r2SCAN meta-GGA gives Sr2EuReO6 [P21/c, #14] a DOS at the Fermi level (SOC included) of 0.47 per eV per atom. r2SCAN+rVV10 gives Na2TlSbSe4 [I-4m2] a DOS at the Fermi level (SOC included) of 0.21 per eV per atom. r2SCAN meta-GGA gives U3Pt4 [R-3, #148] a DOS at the Fermi level (SOC included) of 1.41 per eV per atom. r2SCAN meta-GGA predicts that Zr3TaN2 [Cmcm, #63] has a DOS at the Fermi level (SOC included) of 0.37 per eV per atom and a cohesive energy with SOC of 6.90 eV per atom. r2SCAN meta-GGA gives Ni5PdSbTe2 [I4mm] a DOS at the Fermi level (SOC included) of 0.50 per eV per atom. r2SCAN meta-GGA gives ordered Hf0.25Zr0.75Cu [Cm, #8] a DOS at the Fermi level (SOC included) of 0.86 per eV per atom and a cohesive energy with SOC of 4.94 eV per atom. r2SCAN meta-GGA gives CePa4O10 [I4/mmm, #139] a DOS at the Fermi level (SOC included) of 0.82 per eV per atom. r2SCAN meta-GGA predicts that Ti3W [Fm-3m, #225] has a DOS at the Fermi level (SOC included) of 1.36 per eV per atom and a cohesive energy with SOC of 5.32 eV per atom.